Simulation summary

Within DFT (r2SCAN), Mg$_{2}$Hg$_{2}$OF$_{6}$ (space group #227) is found to have a Hg 5d orbital occupancy per atom of 9.9, a centroid of the occupied Hg 5d PDOS (E$_{VBM}$ = 0) of -4.09 eV, an O 2p orbital occupancy per atom of 5.1, a centroid of the occupied O 2p PDOS (E$_{VBM}$ = 0) of -2.21 eV, a F 2p orbital occupancy per atom of 5.8 and a centroid of the occupied F 2p PDOS (E$_{VBM}$ = 0) of -2.69 eV.